Computed values

With r2SCAN+rVV10 with HSE06 band edges, we obtain for the cubic Ar(110)/monoclinic ScTaO4(110) heterojunction a valence-band offset (Ar minus ScTaO4) of -2.95 eV and a conduction-band offset (Ar minus ScTaO4) of 1.67 eV.